Crystal	Space group	Method	Result
ZnTm	Pm-3m, no. 221	r2SCAN meta-GGA	cell volume 42.56 Å³; number of formula units Z 1
Ni5O8	R-3m, no. 166	PBE+U	unit cell volume (hexagonal axes, 39 atoms) 424.3 Å³; volume per atom 10.88 Å³
AlAgSiS4	I-4, no. 82	PET-OMAD-S (machine-learned potential)	volume of the conventional unit cell 298.6 Å³; number of atoms in the cell 14
AgRb4H5	R-3m, no. 166	SevenNet-0 (machine-learned potential)	unit cell volume (hexagonal axes, 30 atoms) 695.5 Å³